First-principles data

orthorhombic Ag3Pt5 (Amm2)
functional: r2SCAN meta-GGA
remark: doubtful
mean density of states in a window of roughly ±0.2 eV centred on EF: 0.676 states/eV per atom

tetragonal Hf2NbTe2 (I4/mmm)
functional: PBEsol with spin–orbit coupling
Drude plasma frequency in the a direction: 4.0 eV
ωp (E ∥ c): 2.2 eV

hexagonal K4Na2BiSb (P-6m2)
functional: r2SCAN+rVV10
atomic volume: 37.8 Å³ per atom

tetragonal Ag2CuSbTe4 (I-42m)
functional: r2SCAN+SOC
mean density of states in a window of roughly ±0.2 eV centred on EF: 0.302 states/eV per atom

monoclinic BaCuIrO6 (C2)
functional: r2SCAN meta-GGA
net magnetization: 0.00 μB/atom

quadruple perovskite LaCu3Cr4O12
functional: r2SCAN+U shifted to the HSE06 gap
refractive index n (λ → ∞): 3.00
high-frequency dielectric constant: 9.02
n at 589 nm: 3.67
E_onset (direct absorption, α = 1/μm): 1.80 eV
calculated offset of the absorption onset above the band gap: 0.08 eV
E_onset (direct absorption, α = 10/μm): 1.82 eV

tetragonal La2Pd4Sn3Si (P-4m2)
functional: r2SCAN meta-GGA
Fermi-level DOS including spin-orbit effects: 0.54 per eV per atom

monoclinic boron disulfide (BS2) (P2_1/c), Cl atom occupying a S lattice site, 4e site (0.24, 0.03, 0.27)
functional: r2SCAN+rVV10 with HSE06 band edges
unpaired electron count at charge +1: 0.00
unpaired electron count at charge 0: 1
unpaired electron count at charge -1: 0.00